TaRu3B (Pm-3m) by MS1 -> cell volume 65.57 Å³, number of atoms in the cell 5
W5Al2C3 (R-3m) by DFT-PBEsol -> cell volume (hexagonal axes, 30 atoms) 378.5 Å³
antifluorite Ca2Sn by PET-OMat-S (machine-learned potential) -> cell volume 433.6 Å³, number of formula units Z 4, volume per atom 36.13 Å³
NbCo6Ni5 (Cmmm) by HISS (remark: doubtful: the cell isn't fully relaxed) -> cell volume 308.3 Å³, number of atoms in the cell 24, volume per atom 12.85 Å³
BaCaGa2Si2 (P63/mmc) by DFT-r2SCAN -> cell volume 287.6 Å³, number of formula units Z 2
BaEuSi4 (P-3m1) by r2SCAN+rVV10 -> cell volume (Z = 1) 137.7 Å³
(C4H4N2)(C2Br4) (P21/c) by r2SCAN+rVV10 -> cell volume 500.2 Å³, number of formula units Z 2
PdAu4 (Immm) by SevenNet-l3i5 (machine-learned potential) -> cell volume (Z = 2) 175.1 Å³
Na2Si2O5 (C2) by DFT-HSE06 -> cell volume (Z = 2) 258.1 Å³
MgHf2 (R-3m) by DFT-PBEsol -> cell volume (hexagonal axes) 197.6 Å³, number of formula units Z 3
Ni6SiAs2 (P-62m) by DFT-PBE -> cell volume (9 atoms) 109.5 Å³, volume per atom 12.17 Å³
CsLi2F3 (I4/mmm) by DFT-r2SCAN -> cell volume 161.2 Å³, number of formula units Z 2
WVGe4 (F222) by MACE-MPA-0 (machine-learned potential) -> cell volume 359.3 Å³, number of formula units Z 4
CoAl (P-6m2) by DFT-PBEsol -> cell volume 23.77 Å³, number of atoms in the cell 2
Ba2LaSbO6 (C2/m) by DFT-r2SCAN -> cell volume 323.2 Å³, number of formula units Z 2
Rh2PdPt (R3m) by DFT-r2SCAN -> cell volume (hexagonal axes, 12 atoms) 173.4 Å³